Simulation summary

## PtCo2 (space group #62)
r2SCAN+SOC results
theoretical maximum energy product: 343 kJ/m³
spin part of the magnetisation: 1.32 T

## TiFeAl (space group Pnma)
r2SCAN+SOC results
theoretical maximum energy product: 13 kJ/m³
spin part of the magnetisation: 0.26 T